{"formula": "NbAlCo₂", "sg": "Amm2", "xc": "DFT (PBEsol)", "cell volume [Å³]": 204.0, "number of formula units Z": 4, "volume per atom [Å³]": 12.75}